r2SCAN run on SrAg2P2 [I4/mmm] finished: Sr 4d PDOS at EF (states/eV/Sr atom) = 0.35, Ag 4d PDOS at EF (states/eV/Ag atom) = 0.048, P 3p PDOS at EF (states/eV/P atom) = 0.29